{"formula": "V3SnC2", "sg": "P6_3/mmc, No. 194", "xc": "DFT-r2SCAN", "energy above the convex hull [meV per atom]": 76, "cohesive energy [eV atom⁻¹]": 5.86, "electronic DOS g(E_F) [per eV per atom]": 0.62, "unenhanced Sommerfeld coefficient γ [mJ/(mol K²)]": 8.70, "theoretical density [g cm⁻³]": 6.88, "heat of formation with spin-orbit effects included [eV atom⁻¹]": -0.441}
{"formula": "LiCrS2", "sg": "P-3m1", "xc": "DFT-r2SCAN", "S_vib(50 K) [J/(mol K)]": 3.2, "S_vib(100 K) [J/(mol K)]": 18.0, "S_vib(200 K) [J/(mol K)]": 58.4, "S_vib(298 K) [J/(mol K)]": 91.2, "S_vib(600 K) [J/(mol K)]": 156.4, "S_vib(1000 K) [J/(mol K)]": 206.0}
{"formula": "La4PdPt3P2As2O4", "sg": "Fmm2, No. 42", "xc": "PBEsol+DMFT", "Sommerfeld coefficient γ [mJ/(mol K²)]": 11.86}
{"formula": "Ca3Ga3Ge2", "sg": "Cmcm, No. 63", "xc": "DFT-r2SCAN", "energy above the convex hull [meV per atom]": 52, "cohesive energy [eV atom⁻¹]": 3.42, "electronic DOS g(E_F) [per eV per atom]": 0.29, "unenhanced Sommerfeld coefficient γ [mJ/(mol K²)]": 5.52, "theoretical density [g cm⁻³]": 4.23}